Computed values

DFT (r2SCAN) predicts that CsPd6S2 in P-3 has a shear elastic modulus of 17 GPa and a Young's modulus of 45 GPa.

r²SCAN+rVV10 predicts that La5SbS4 in Immm has a PDOS(E_F) of lanthanum 5d orbitals per eV per atom of La of 0.73, a PDOS(E_F) of lanthanum 4f orbitals per eV per atom of La of 0.17, a PDOS(E_F) of antimony 5s orbitals per eV per atom of Sb of 0.003, a PDOS(E_F) of antimony 5p orbitals per eV per atom of Sb of 0.12 and a PDOS(E_F) of sulfur 3p orbitals per eV per atom of S of 0.058.